First-principles data

Crystal  Symmetry  Theory  Result
rhombohedral ErRbO2  R-3m  r2SCAN  dimensionless Fröhlich coupling strength for electrons 2.58; binding energy of the electron polaron 157 meV; electron polaron effective mass 0.99 mₑ; mean longitudinal optical phonon energy 59 meV
monoclinic Mg2Sr2P3  C2/m  r2SCAN  dimensionless Fröhlich coupling strength for electrons 1.09; binding energy of the electron polaron 38 meV; electron polaron effective mass 0.75 mₑ; Fröhlich coupling constant α for holes 1.21; polaron binding energy for holes 42 meV; hole-polaron mass m_pol 0.86 mₑ